First-principles data

With r2SCAN, we obtain for Ga5Ca2Ge [Cmcm] a L* of 81, a CIE a* of 0.00, a b* of -2 and a CIELAB chroma of 2.
With r2SCAN, we obtain for SnPtCa [Pnma] a L* of 73, a CIE a* of 13, a b* of 5 and a CIELAB chroma of 14.
With r2SCAN, we obtain for CuMgCa2Ba [P4/mmm] a L* of 81, a CIE a* of -4, a b* of 13 and a CIELAB chroma of 13.
With r2SCAN, we obtain for Au5AgY6 [Cmmm] a L* of 68, a CIE a* of 8, a b* of 11 and a CIELAB chroma of 14.
Calculations on Y2CuZn2 [Immm] with r2SCAN yield a L* of 83, a CIE a* of -3, a b* of 12 and a CIELAB chroma of 12.
With r2SCAN, we obtain for SnIn3Pd [C2/m] a L* of 90, a CIE a* of -1, a b* of 1 and a CIELAB chroma of 1.
With r2SCAN, we obtain for IrNi3Ge4 [Pm] a L* of 77, a CIE a* of 0.00, a b* of 3 and a CIELAB chroma of 3.
With r2SCAN, we obtain for SrZn2Ga3 [P6/mmm] a L* of 83, a CIE a* of 4, a b* of -6 and a CIELAB chroma of 8.